Calculated properties

Q: What does r2SCAN meta-GGA give for TaNbGaC [P-3m1]?
A: The 400–700 nm absorption cross section per volume of a sphere in water in the small-particle limit is 11 μm²/μm³ and the 700–1350 nm absorption cross section per volume of a sphere in water in the small-particle limit is 5.8 μm²/μm³.

Task: estimate the r2SCAN meta-GGA result for CaLaRh4Ge4 [P4/mmm].
Answer: 400–700 nm absorption cross section per volume of a sphere in water in the small-particle limit 18 μm²/μm³ and 700–1350 nm absorption cross section per volume of a sphere in water in the small-particle limit 6.4 μm²/μm³

Q: What does r2SCAN meta-GGA give for the Mg-Ga compound MgGa$_{5}$ [Cmmm, No. 65]?
A: The 400–700 nm absorption cross section per volume of a sphere in water in the small-particle limit is 2.6 μm²/μm³ and the 700–1350 nm absorption cross section per volume of a sphere in water in the small-particle limit is 0.75 μm²/μm³.

Q: What does r2SCAN meta-GGA give for ordered Nb$_{3}$Sn$_{0.75}$Ge$_{0.25}$ [Pmmm, No. 47]?
A: The 400–700 nm absorption cross section per volume of a sphere in water in the small-particle limit is 11 μm²/μm³ and the 700–1350 nm absorption cross section per volume of a sphere in water in the small-particle limit is 4.2 μm²/μm³.

Task: estimate the r2SCAN meta-GGA result for the Ca-Mg-Zn compound CaMg$_{3}$Zn$_{8}$ [P3m1, No. 156].
Answer: 400–700 nm absorption cross section per volume of a sphere in water in the small-particle limit 9.1 μm²/μm³ and 700–1350 nm absorption cross section per volume of a sphere in water in the small-particle limit 2.7 μm²/μm³

Q: What does r²SCAN+rVV10 give for BiNi2Te3 [P-3m1]?
A: The 400–700 nm absorption cross section per volume of a sphere in water in the small-particle limit is 18 μm²/μm³ and the 700–1350 nm absorption cross section per volume of a sphere in water in the small-particle limit is 4.5 μm²/μm³.

Task: estimate the r2SCAN meta-GGA result for Sc2IrPtAl4 [Amm2].
Answer: 400–700 nm absorption cross section per volume of a sphere in water in the small-particle limit 18 μm²/μm³ and 700–1350 nm absorption cross section per volume of a sphere in water in the small-particle limit 5.3 μm²/μm³

Task: estimate the r2SCAN meta-GGA result for palladium gold silicide (Pd$_{5}$AuSi) [P4/mmm, No. 123].
Answer: 400–700 nm absorption cross section per volume of a sphere in water in the small-particle limit 19 μm²/μm³ and 700–1350 nm absorption cross section per volume of a sphere in water in the small-particle limit 5.2 μm²/μm³

Q: What does r2SCAN meta-GGA give for Pd3AuSn6 [R-3m]?
A: The 400–700 nm absorption cross section per volume of a sphere in water in the small-particle limit is 13 μm²/μm³ and the 700–1350 nm absorption cross section per volume of a sphere in water in the small-particle limit is 3.9 μm²/μm³.

Task: estimate the r2SCAN meta-GGA result for barium iridium phosphide (BaIrP) [P2$_{1}$3, No. 198].
Answer: 400–700 nm absorption cross section per volume of a sphere in water in the small-particle limit 14 μm²/μm³ and 700–1350 nm absorption cross section per volume of a sphere in water in the small-particle limit 6.7 μm²/μm³

Q: What does r2SCAN meta-GGA give for the Ca-Sc-Zn compound CaSc$_{2}$Zn$_{6}$ [P6/mmm, No. 191]?
A: The 400–700 nm absorption cross section per volume of a sphere in water in the small-particle limit is 27 μm²/μm³ and the 700–1350 nm absorption cross section per volume of a sphere in water in the small-particle limit is 5.4 μm²/μm³.

Q: What does r²SCAN+rVV10 give for Ba3Ge2N2 [P21/m]?
A: The 400–700 nm absorption cross section per volume of a sphere in water in the small-particle limit is 12 μm²/μm³ and the 700–1350 nm absorption cross section per volume of a sphere in water in the small-particle limit is 4.0 μm²/μm³.

Q: What does r2SCAN meta-GGA give for GaIn$_{2}$Pt$_{2}$PdZr$_{3}$ [Amm2, No. 38]?
A: The 400–700 nm absorption cross section per volume of a sphere in water in the small-particle limit is 12 μm²/μm³ and the 700–1350 nm absorption cross section per volume of a sphere in water in the small-particle limit is 3.8 μm²/μm³.

Q: What does r2SCAN meta-GGA give for barium ruthenium germanide (BaRu$_{4}$Ge$_{4}$) [I4/m, No. 87]?
A: The 400–700 nm absorption cross section per volume of a sphere in water in the small-particle limit is 14 μm²/μm³ and the 700–1350 nm absorption cross section per volume of a sphere in water in the small-particle limit is 4.6 μm²/μm³.

Task: estimate the r2SCAN meta-GGA result for the Sc-Hf-Zr-Cu compound ScHfZrCu [P4mm, No. 99].
Answer: 400–700 nm absorption cross section per volume of a sphere in water in the small-particle limit 17 μm²/μm³ and 700–1350 nm absorption cross section per volume of a sphere in water in the small-particle limit 5.1 μm²/μm³

Task: estimate the r2SCAN meta-GGA result for the Ta-Rh-Ir compound Ta$_{3}$RhIr$_{2}$ [P4/mmm, No. 123].
Answer: 400–700 nm absorption cross section per volume of a sphere in water in the small-particle limit 9.2 μm²/μm³ and 700–1350 nm absorption cross section per volume of a sphere in water in the small-particle limit 7.8 μm²/μm³